Formula & Space group & Theory & Remark & Result \\
\hline
CuAgCdSiTe$_{4}$ & I$\bar{4}$ & DFT (PBEsol) & - & cell volume V (16 atoms) 461.0 Å³ \\
Sc$_{4}$PtPd$_{2}$Zn & R$\bar{3}$m & r²SCAN+rVV10 & - & cell volume V (hexagonal axes, Z = 3) 426.5 Å³ \\
PtSnWS$_{6}$ & P3m1 & rev-vdW-DF2 & - & cell volume V (Z = 1) 179.3 Å³; volume per atom 19.93 Å³ \\
TlSb$_{3}$S$_{5}$ & P2$_{1}$/c & r²SCAN+rVV10 & - & cell volume V 928.1 Å³; number of atoms in the cell 36 \\
Zr$_{2}$TaNb$_{5}$O$_{12}$ & P1 & MACE-MPA-0+D3(BJ) (machine-learned potential) & - & cell volume V 283.8 Å³; number of atoms in the cell 20 \\
LiMgN & Pnma & HSE06 hybrid DFT & - & cell volume V (12 atoms) 123.0 Å³; volume per atom 10.25 Å³ \\
NbW$_{3}$ & Fm$\bar{3}$m & PET-OMAD-S (machine-learned potential) & - & cell volume V (Z = 4) 257.5 Å³ \\
AlGaN$_{2}$ & R$\bar{3}$m & DFT (PBEsol) & - & cell volume V (hexagonal axes) 106.2 Å³; number of formula units Z 3; volume per atom 8.851 Å³ \\
Cr3AlB4 & Pmmm & r2SCAN meta-GGA & - & cell volume V 69.84 Å³; number of formula units Z 1 \\
B$_{4}$P$_{2}$AsSb & R3m & GFN1-xTB (tight binding) & - & cell volume V (hexagonal axes) 320.5 Å³; number of atoms in the cell 24; volume per atom 13.36 Å³ \\
Cd$_{3}$ZnSe$_{4}$ & P3m1 & WC & - & cell volume V 216.4 Å³; number of formula units Z 1 \\
TlNbCl6 & C2/c & DFT (PBE) & - & cell volume V (Z = 4) 1069 Å³; volume per atom 33.41 Å³ \\
hexagonal CsMgCl$_{3}$ & P6$_{3}$/mmc & r²SCAN0 & - & cell volume V 283.7 Å³; number of formula units Z 2 \\
Hf$_{5}$Sn$_{3}$ & P6$_{3}$/mcm & optB86b-vdW & - & cell volume V (Z = 2) 345.4 Å³; volume per atom 21.59 Å³ \\
K$_{3}$PtO$_{2}$ & C2/m & r2SCAN meta-GGA & - & cell volume V 259.8 Å³; number of formula units Z 2 \\
NbRuPdCu & Pmmm & HSE06 hybrid DFT & - & cell volume V (Z = 1) 56.69 Å³ \\
Cd$_{4}$Te$_{3}$S & P$\bar{4}$3m & DFT (PBEsol) & - & cell volume V 253.2 Å³; number of formula units Z 1 \\
Hf2AgGa & Fm-3m & DFT (PBEsol) & - & cell volume V 294.2 Å³; number of atoms in the cell 16; volume per atom 18.39 Å³ \\
CeHg$_{3}$ & P6$_{3}$/mmc & r2SCAN meta-GGA & doubtful & cell volume V 202.7 Å³; number of formula units Z 2; volume per atom 25.33 Å³ \\
HfNi$_{6}$Ga & P4/mmm & r2SCAN meta-GGA & - & cell volume V 94.48 Å³; number of atoms in the cell 8 \\
NbAsSeS & R-3m & r2SCAN meta-GGA & - & cell volume V (hexagonal axes, 24 atoms) 561.4 Å³ \\
Ba$_{2}$Sn$_{2}$Bi$_{2}$As & C2/m & r²SCAN+rVV10 & - & cell volume V (14 atoms) 481.2 Å³ \\
Cu$_{12}$Zn$_{3}$Sn & P4/mmm & r2SCAN meta-GGA & - & cell volume V (16 atoms) 199.8 Å³ \\
Na2CrBr4 & C2/m & r²SCAN+rVV10 & - & cell volume V (Z = 2) 386.3 Å³ \\